formula; symmetry; functional; result
α-ZrSi; Pnma; B3LYP; "unit cell volume 144.4 Å³; number of atoms in the cell 8"
V₃CoNi₂; #123; GGA-PBEsol; "unit cell volume 68.23 Å³; number of atoms in the cell 6"
Ba2CdH6; Fm-3m; PBEsol+D3(BJ); unit cell volume (Z = 4) 497.1 Å³
trigonal Te; -; r2SCAN+D3(BJ); "unit cell volume (3 atoms) 102.6 Å³; volume per atom 34.19 Å³"
Tl₃Tm₂ScTe₆; #12; r2SCAN+rVV10; "unit cell volume 780.7 Å³; number of formula units Z 2"
MgZr3P; Pm-3m; MACE-MPA-0 (machine-learned potential); unit cell volume (5 atoms) 117.6 Å³
Fe2CoNi; I4/mmm; PET-OMat-S (machine-learned potential); "unit cell volume 90.60 Å³; number of atoms in the cell 8"
CePa₄O₁₀; #139; r2SCAN meta-GGA; "unit cell volume (30 atoms) 407.4 Å³; volume per atom 13.58 Å³"
AlCu; #166; DFT-LDA; "unit cell volume (hexagonal axes) 76.26 Å³; number of formula units Z 3"
Li₄SrBi₂; #166; GGA-PBEsol; unit cell volume (hexagonal axes, 21 atoms) 499.8 Å³
PtGeS; #198; r2SCAN meta-GGA; "unit cell volume 206.2 Å³; number of formula units Z 4; volume per atom 17.18 Å³"
Hf₂PdN; #63; MACE-MPA-0 (machine-learned potential); unit cell volume (Z = 4) 238.3 Å³
HfZr₂WC₄; #166; r2SCAN meta-GGA; unit cell volume (hexagonal axes, Z = 6) 578.9 Å³
Hg₂Zn₃Se₄Te; #44; MACE-MPA-0 (machine-learned potential); "unit cell volume 551.9 Å³; number of formula units Z 2"
3R-MoS₂; #160; DFT-LDA; "unit cell volume (hexagonal axes) 151.7 Å³; number of formula units Z 3"
Cr2InB2; Cmmm; GGA-PBEsol; unit cell volume (Z = 2) 105.6 Å³
Bi₄O₇; #2; r2SCAN meta-GGA; "unit cell volume 344.3 Å³; number of atoms in the cell 22; volume per atom 15.65 Å³"
BaCu₂Se₂; #62; GGA-PBEsol; unit cell volume (Z = 4) 415.5 Å³
SnPbGe₄; #44; HSE06 hybrid DFT; "unit cell volume 330.1 Å³; number of formula units Z 2"
matlockite-type BaFCl; #129; PET-MAD-S 1.6 (machine-learned potential); unit cell volume (6 atoms) 140.7 Å³
CsKO₂; #15; GGA-PBEsol; "unit cell volume 354.2 Å³; number of atoms in the cell 16"
Ta₄Ni; #87; vdW-DF2; "unit cell volume 176.8 Å³; number of atoms in the cell 10"
YThAsTe₂; #11; r2SCAN+rVV10; "unit cell volume 330.4 Å³; number of atoms in the cell 10; volume per atom 33.04 Å³"
CaFeO₂; #123; HSE06 hybrid DFT; "unit cell volume 50.06 Å³; number of formula units Z 1"
CaCoRhSi₂; #119; r2SCAN meta-GGA; unit cell volume (10 atoms) 157.2 Å³
HfAu₃S₄; #215; PET-OMat-S (machine-learned potential); "unit cell volume 216.8 Å³; number of atoms in the cell 8"
Hf₄AgAuN₂; #38; r2SCAN meta-GGA; unit cell volume (Z = 2) 248.6 Å³
ZrTe2; R-3m; r2SCAN+rVV10; "unit cell volume (hexagonal axes) 288.7 Å³; number of atoms in the cell 9"
Lu2CuAl3; P3m1; r2SCAN meta-GGA; unit cell volume (6 atoms) 115.5 Å³
InGaAs₂; #160; PET-OMat-S (machine-learned potential); "unit cell volume (hexagonal axes) 642.1 Å³; number of formula units Z 6; volume per atom 26.75 Å³"
Ta₂Mo₅; #166; r2SCAN meta-GGA; "unit cell volume (hexagonal axes, Z = 3) 340.4 Å³; volume per atom 16.21 Å³"
RbBa₂NpO₅; #71; r2SCAN+U; "unit cell volume 356.8 Å³; number of atoms in the cell 18"